First-principles data

Crystal, Space group, Theory, Result
Bi1 Li2 P1 Sr2, P-6m2, DFT-PBEsol, unit cell volume (6 atoms) 151.1 Å³
C49 HfSi2, Cmcm, MACE-MPA-0 (machine-learned potential), cell volume 193.4 Å³; number of atoms in the cell 12; volume per atom 16.12 Å³